formula & symmetry & system & functional & remark & index of refraction & optical birefringence & expt. \\
\hline
orthorhombic antimony triselenide & - & - & LDA & of the electrons alone, at long wavelengths & 4.86 & 1.16 & refractive index 5.132 (at 633 nm, crystalline state, ellipsometry) \\
chalcocyanite (copper(II) sulfate) & - & - & PBE+D3 & of the electrons alone, at long wavelengths & 2.70 & 0.296 & refractive index 1.733 (at 589 nm, 298 K) \\
CdZn2TeIBr3 & Imm2 & - & r2SCAN, of the electrons alone, at long wavelengths & - & 2.032 & 0.206 & - \\
LiLa2SbS5 & Pnma & - & r2SCAN, of the electrons alone, at long wavelengths & - & 2.951 & 0.222 & - \\
BaSm2Ti4O12 & Pm & on the r2SCAN+rVV10 structure & r²SCAN & of the electrons alone, at long wavelengths & 2.35 & 0.0632 & - \\
CuN3 & I41/a & - & PBE & of the electrons alone, at long wavelengths & 1.92 & 1.09 & - \\